Simulation summary

Compound & Space group & Method & B$_{0}$ [GPa] \\
\hline
BaZrAs2O8 & P-3 & PBEsol & 29 \\
Ag$_{2}$ZnSiTe$_{4}$ & I$\bar{4}$2m & r²SCAN+rVV10 & 50 \\
Ti$_{6}$PdSn & Pm$\bar{3}$ & PET-MAD-S 1.6 (machine-learned potential) & 117 \\
BeW$_{2}$CN$_{2}$ & R3m & r2SCAN & 330 \\
Li$_{2}$SrGeS$_{4}$ & I$\bar{4}$2m & r2SCAN & 45 \\
SrHPO3·H2O & P21/c & r²SCAN+rVV10 & 45 \\
La$_{3}$Ni$_{2}$In$_{7}$ & Cmmm & r2SCAN & 68 \\
CsCuBi2S4 & Cmcm & PET-OMat-S (machine-learned potential) & 41 \\